With PBE, we obtain for Al2 In1 Sb3 (space group #156) a unit-cell volume (6 atoms) of 193.2 Å³ and a volume per atom of 32.20 Å³.